## In2B2AsSb3 (P-4m2, No. 115)
DFT-PBEsol results
unit cell volume (Z = 1): 191.5 Å³